{"formula": "BaSrCr2O6", "sg": "#194", "xc": "r2SCAN meta-GGA", "magnetic moment [μB/formula unit]": 0.00}
{"formula": "La6MnZnN2", "sg": "#139", "xc": "PBEsol+SOC", "remark": "another spin order may be lower", "magnetic moment [μB/formula unit]": 3.44}
{"formula": "In4BiSb3", "sg": "#10", "xc": "r2SCAN+rVV10", "magnetic moment [μB/formula unit]": 0.00}
{"formula": "Fe9Cu3C5", "sg": "#189", "xc": "DFT (PBE)", "remark": "another spin order may be lower", "magnetic moment [μB/formula unit]": 12.21}
{"formula": "Fe6AlGe", "sg": "#123", "xc": "HSE06 hybrid DFT", "magnetic moment [μB/formula unit]": 17.11}
{"formula": "RuGaCl6", "sg": "R-3", "xc": "r2SCAN-L", "remark": "another spin order may be lower", "magnetic moment [μB/formula unit]": 1.00}
{"formula": "Rb2CrBr4", "sg": "#139", "xc": "DFT-LDA", "remark": "other calculations of this phase find no net moment", "magnetic moment [μB/formula unit]": 4.00}
{"formula": "Fe3O4(OH)·2H2O", "sg": "#9", "xc": "r2SCAN+U+rVV10", "magnetic moment [μB/formula unit]": 0.00}